| formula | symmetry | functional | D(EF) [per eV per atom] |
|---|---|---|---|
| cubic CuTi2Te4 | Fd-3m, cubic | r²SCAN+rVV10 | 0.50 |
| orthorhombic Y4AlSn3 | Pmm2, orthorhombic | r²SCAN | 0.57 |
| orthorhombic MoRhPt2 | Pmm2, orthorhombic | r²SCAN | 0.70 |
| orthorhombic Ba6GaSi2 | Immm, orthorhombic | r²SCAN | 0.26 |
| rhombohedral Zr2SbSe2 | R-3m, rhombohedral | r²SCAN+rVV10 | 0.54 |
| Fe3Ni4Zn | Pmmm | r²SCAN | 0.54 |
| hexagonal Sc3As2Te | P63/mmc, hexagonal | r²SCAN | 0.30 |
| tetragonal SrCuGe | I41md, tetragonal | r²SCAN | 0.42 |
| monoclinic Rh4PdPt3 | C2/m, monoclinic | r²SCAN | 1.66 |
| hexagonal Zr6RuSi2 | P-62m, hexagonal | r²SCAN | 1.13 |
| orthorhombic Sc3Ir | Cmcm, orthorhombic | r²SCAN | 0.96 |
| tetragonal Y2Pt3ZnSn4 | P-4m2, tetragonal | r²SCAN | 0.38 |